DFT results

RbDyS2 [#166], at a temperature of 300 K
functional: r2SCAN+rVV10
grain-interior phonon thermal conductivity parallel to a at 100 nm grain size: 4.0 W m⁻¹ K⁻¹
lattice thermal conductivity along the b axis within a single 100 nm grain: 4.0 W m⁻¹ K⁻¹
lattice thermal conductivity along the c axis within a single 100 nm grain: 1.9 W m⁻¹ K⁻¹

CaZn2(PO4)2 [P-1], at 300 K
functional: DFT-r2SCAN
grain-interior phonon thermal conductivity parallel to a at 100 nm grain size: 1.9 W m⁻¹ K⁻¹
lattice thermal conductivity along the b axis within a single 100 nm grain: 1.6 W m⁻¹ K⁻¹
lattice thermal conductivity along the c axis within a single 100 nm grain: 1.7 W m⁻¹ K⁻¹

Mn2AlCr3Se8 [#166], at a temperature of 600 K
functional: DFT-r2SCAN
grain-interior phonon thermal conductivity parallel to a at 100 nm grain size: 3.0 W m⁻¹ K⁻¹
lattice thermal conductivity along the b axis within a single 100 nm grain: 3.0 W m⁻¹ K⁻¹
lattice thermal conductivity along the c axis within a single 100 nm grain: 2.9 W m⁻¹ K⁻¹

PdSeO3 [Pnma], at 600 K
functional: DFT-r2SCAN
grain-interior phonon thermal conductivity parallel to a at 100 nm grain size: 2.0 W m⁻¹ K⁻¹
lattice thermal conductivity along the b axis within a single 100 nm grain: 4.3 W m⁻¹ K⁻¹
lattice thermal conductivity along the c axis within a single 100 nm grain: 1.2 W m⁻¹ K⁻¹

MgV4O10 [#38], at a temperature of 300 K
functional: r2SCAN+U
grain-interior phonon thermal conductivity parallel to a at 100 nm grain size: 2.2 W m⁻¹ K⁻¹
lattice thermal conductivity along the b axis within a single 100 nm grain: 3.6 W m⁻¹ K⁻¹
lattice thermal conductivity along the c axis within a single 100 nm grain: 1.5 W m⁻¹ K⁻¹

CoV2S6 [#12], at a temperature of 300 K
functional: r2SCAN+rVV10
remark: metallic, and in good metals electrons carry most of the heat; the lattice part leaves out scattering by electrons, so may be too high
grain-interior phonon thermal conductivity parallel to a at 100 nm grain size: 1.6 W m⁻¹ K⁻¹
lattice thermal conductivity along the b axis within a single 100 nm grain: 18 W m⁻¹ K⁻¹
lattice thermal conductivity along the c axis within a single 100 nm grain: 7.5 W m⁻¹ K⁻¹

MgCd2O3 [#164], at a temperature of 300 K
functional: DFT-r2SCAN
grain-interior phonon thermal conductivity parallel to a at 100 nm grain size: 5.2 W m⁻¹ K⁻¹
lattice thermal conductivity along the b axis within a single 100 nm grain: 5.2 W m⁻¹ K⁻¹
lattice thermal conductivity along the c axis within a single 100 nm grain: 3.6 W m⁻¹ K⁻¹

Mg3ZnV8O16 [C2], at 300 K
functional: r2SCAN+U
grain-interior phonon thermal conductivity parallel to a at 100 nm grain size: 9.6 W m⁻¹ K⁻¹
lattice thermal conductivity along the b axis within a single 100 nm grain: 9.8 W m⁻¹ K⁻¹
lattice thermal conductivity along the c axis within a single 100 nm grain: 9.4 W m⁻¹ K⁻¹

AlCl3 [C2/m], at 300 K
functional: r2SCAN+rVV10
grain-interior phonon thermal conductivity parallel to a at 100 nm grain size: 7.0 W m⁻¹ K⁻¹
lattice thermal conductivity along the b axis within a single 100 nm grain: 6.9 W m⁻¹ K⁻¹
lattice thermal conductivity along the c axis within a single 100 nm grain: 1.5 W m⁻¹ K⁻¹

MgB12C2 [C2/c], at 300 K
functional: DFT-r2SCAN
grain-interior phonon thermal conductivity parallel to a at 100 nm grain size: 22 W m⁻¹ K⁻¹
lattice thermal conductivity along the b axis within a single 100 nm grain: 14 W m⁻¹ K⁻¹
lattice thermal conductivity along the c axis within a single 100 nm grain: 21 W m⁻¹ K⁻¹

Cr2S3 [#11], at a temperature of 300 K
functional: DFT-r2SCAN
grain-interior phonon thermal conductivity parallel to a at 100 nm grain size: 4.2 W m⁻¹ K⁻¹
lattice thermal conductivity along the b axis within a single 100 nm grain: 13 W m⁻¹ K⁻¹
lattice thermal conductivity along the c axis within a single 100 nm grain: 4.5 W m⁻¹ K⁻¹

Rb2W3O9(TeO3) [#159], at a temperature of 300 K
functional: DFT-r2SCAN
grain-interior phonon thermal conductivity parallel to a at 100 nm grain size: 1.4 W m⁻¹ K⁻¹
lattice thermal conductivity along the b axis within a single 100 nm grain: 1.4 W m⁻¹ K⁻¹
lattice thermal conductivity along the c axis within a single 100 nm grain: 0.51 W m⁻¹ K⁻¹

CsErP2O7 [#14], at a temperature of 300 K
functional: DFT-r2SCAN
grain-interior phonon thermal conductivity parallel to a at 100 nm grain size: 0.76 W m⁻¹ K⁻¹
lattice thermal conductivity along the b axis within a single 100 nm grain: 0.68 W m⁻¹ K⁻¹

BaCa2MgSi2O8 [#147], at a temperature of 300 K
functional: DFT-r2SCAN
grain-interior phonon thermal conductivity parallel to a at 100 nm grain size: 2.5 W m⁻¹ K⁻¹
lattice thermal conductivity along the b axis within a single 100 nm grain: 2.5 W m⁻¹ K⁻¹
lattice thermal conductivity along the c axis within a single 100 nm grain: 3.1 W m⁻¹ K⁻¹

V9S8 [P1], at 600 K
functional: DFT-r2SCAN
grain-interior phonon thermal conductivity parallel to a at 100 nm grain size: 3.4 W m⁻¹ K⁻¹
lattice thermal conductivity along the b axis within a single 100 nm grain: 2.1 W m⁻¹ K⁻¹
lattice thermal conductivity along the c axis within a single 100 nm grain: 3.1 W m⁻¹ K⁻¹

InGeO3 [#162], at a temperature of 600 K
functional: DFT-r2SCAN
grain-interior phonon thermal conductivity parallel to a at 100 nm grain size: 5.6 W m⁻¹ K⁻¹
lattice thermal conductivity along the b axis within a single 100 nm grain: 5.6 W m⁻¹ K⁻¹
lattice thermal conductivity along the c axis within a single 100 nm grain: 3.1 W m⁻¹ K⁻¹